First-principles data

C14H14N4O4 (space group P-1) | r²SCAN+rVV10 | m_e* (2° from [100]) 1.9 m₀ | conduction-band effective mass at 8° to the b direction 23 m₀
rhombohedral CsAlSbH (space group R3m) | r²SCAN+rVV10 | electron mass m* in the basal (ab) plane 0.31 m₀ | electron effective mass m_e* along the c direction 1.8 m₀
monoclinic vanadium(IV) carbonate (V(CO₃)₂) (space group C2/c) | r²SCAN+U | electron effective mass along a direction 22° from [101] 2.3 m₀ | electron effective mass along b 3.6 m₀ | electron effective mass along a direction 8° from [10−1] 11 m₀
tetragonal BiNiRhO₆ (space group P4₂nm) | r²SCAN+U | electron mass m* in the basal (ab) plane 1.5 m₀ | electron effective mass m_e* along the c direction 10 m₀
trigonal NaTlSnBr₆ (space group P-31c) | r²SCAN+rVV10 | electron mass m* in the basal (ab) plane 1.7 m₀ | electron effective mass m_e* along the c direction 1.9 m₀
KTl2CrBr6 (space group R-3) | r²SCAN+U+rVV10 | electron mass m* in the basal (ab) plane 2.4 m₀ | electron effective mass m_e* along the c direction 1.9 m₀
Zr2RhIrBi2 (space group Pm) | r²SCAN | m_e* (2° from a*) 0.27 m₀ | electron effective mass along b 0.28 m₀ | electron effective mass along a direction 2° from [001] 0.29 m₀
monoclinic C₆H₁₇Ag₂N₃O₅S₂ (space group P2₁) | r²SCAN+rVV10 | electron effective mass along b 0.42 m₀ | m_e* along a 22 m₀
Sr3N2 (space group C2/m) | r²SCAN | m_e* along a 0.25 m₀ | electron effective mass along b 0.28 m₀ | effective electron mass along c* 0.30 m₀
CsLiPuCl5 (space group C2/c) | r²SCAN+rVV10 | electron effective mass m_e* along the c direction 6.3 m₀
monoclinic Ba₂SiTe₄ (space group P2₁/m) | r²SCAN+rVV10 | electron effective mass along b 0.46 m₀ | electron effective mass m_e* along the c direction 0.60 m₀ | effective mass of electrons normal to the (100) plane 5.1 m₀
monoclinic Pb₂CrO₄(TeO₃) (space group P2₁/c) | r²SCAN | electron effective mass along a direction 3° from [101] 16 m₀ | electron effective mass along a direction 11° from [10−1] 20 m₀ | electron effective mass along b 25 m₀